Computed values

Q: What does r2SCAN+rVV10 give for orthorhombic SnLi$_2$K$_2$Te$_4$ (Ibam)?
A: The cell volume is 1191 Å³ and the number of formula units Z is 4.

Q: What does r2SCAN+D3(BJ) give for rhombohedral Se (R-3)?
A: The unit cell volume (hexagonal axes, 18 atoms) is 491.0 Å³.

Q: What does DFT (r2SCAN) give for TlCdGaF6 (Imma)?
A: The unit cell volume (36 atoms) is 552.2 Å³.

Task: estimate the DFT (r2SCAN) result for trigonal RhCaTeO$_6$ (P312).
Answer: cell volume (9 atoms) 116.6 Å³